- GeSn3 (P-4m2): PBE unit cell volume 133.4 Å³, number of formula units Z 1
- Pb2Te3 (C2/c): r2SCAN+rVV10 unit cell volume (20 atoms) 684.2 Å³
- PbSb3(N3)12 (P1): r2SCAN+rVV10 volume of the conventional unit cell 1129 Å³, number of atoms in the cell 80
- La3Ni2Si3 (Cmcm): r2SCAN unit-cell volume 701.1 Å³, number of formula units Z 4
- Na2CdSnS4 (C2): LAK conventional cell volume 434.9 Å³, number of atoms in the cell 16
- HgAs2 (I4122): PET-OMat-S (machine-learned potential) volume of the unit cell (12 atoms) 332.6 Å³
- ScZr5 (Amm2): r2SCAN cell volume (12 atoms) 282.8 Å³, volume per atom 23.57 Å³
- MgZrCdTl (Pmmm): r2SCAN unit cell volume 86.12 Å³, number of formula units Z 1, volume per atom 21.53 Å³
- NaNCSe (R3m): PBEsol unit cell volume (hexagonal axes, 12 atoms) 256.6 Å³
- MnGa2Al6 (P-62m): r2SCAN unit cell volume (Z = 1) 138.5 Å³
- Nb4CO2N (P4/mmm): MACE-MPA-0 (machine-learned potential) (remark: doubtful: it relaxed to a cell whose proportions differ from the given one's by over 8%) unit-cell volume 178.6 Å³, number of atoms in the cell 16
- Sn2NF (Pmn2_1): optB88-vdW cell volume 158.5 Å³, number of formula units Z 2, volume per atom 19.81 Å³
- NiW2O7 (P-1): r2SCAN+U+rVV10 unit cell volume 898.4 Å³, number of atoms in the cell 80
- arsenic triselenide (P2_1/c): HSE06+D3 unit-cell volume (20 atoms) 474.4 Å³, volume per atom 23.72 Å³
- IrNiSi4 (R-3m): LDA cell volume V (hexagonal axes) 250.6 Å³, number of atoms in the cell 18
- BaMg4Si3 (P4/mmm): r2SCAN cell volume 182.6 Å³, number of atoms in the cell 8, volume per atom 22.82 Å³